Simulation summary

## C$_{10}$H$_{8}$N$_{4}$O$_{3}$S in P2$_{1}$
r²SCAN+rVV10 results
energy above hull: 245 meV/atom
cohesive energy: 5.07 eV/atom
density: 1.67 g/cm³

## K2MoCl6 in C2/m
r²SCAN+U+rVV10 results
energy above hull: 8 meV/atom
density: 2.75 g/cm³